First-principles data

| Crystal | Symmetry | Theory | Elastic stiffness constant C11 [GPa] | Elastic stiffness constant C12 [GPa] | Elastic stiffness constant C13 [GPa] | Elastic stiffness constant C33 [GPa] | Elastic stiffness constant C44 [GPa] |
|---|---|---|---|---|---|---|---|
| FeO6Sc2Sr | R-3, rhombohedral | PET-OMat-S (machine-learned potential) | 219.7 | 83.89 | 34.72 | 199.0 | -8.71 |